{"formula": "4H-SiC", "case": "substitutional cobalt on the carbon site, 2a (0, 0, 0.19)", "xc": "DD-RSH-CAM", "remark": "further charges may be stable", "relaxation energy (hole capture at charge +1) [eV]": 0.60, "mean phonon energy (hole capture at charge +1) [meV]": 71, "lower bound on the Huang Rhys factor (hole capture at charge +1)": 8.4}
{"formula": "IrPTe", "sg": "Pbca", "case": "vacant iridium site", "xc": "r2SCAN with HSE06 band edges", "remark": "further charges may be stable", "relaxation energy (hole capture at charge -1) [eV]": 0.11, "mean phonon energy (hole capture at charge -1) [meV]": 29, "lower bound on the Huang Rhys factor (hole capture at charge -1)": 3.7}
{"formula": "chalcopyrite AlAgS2", "case": "vacant aluminum site", "xc": "r2SCAN with HSE06 band edges", "relaxation energy (hole capture at charge -2) [eV]": 0.16, "emission width at 300 K (hole capture at charge -2) [eV]": 0.22}